{"compound": "Al1 Pd3", "space_group": "#65", "method": "HSE06", "calculated band gap [eV]": 0.00}